ordered GaSb0.25As0.75 (P-43m) by HSE06 with spin-orbit coupling -> valley splitting of the valence edge in HSE06 0.000 meV, excess of the least direct gap over the band gap with spin-orbit coupling in HSE06 0.00 eV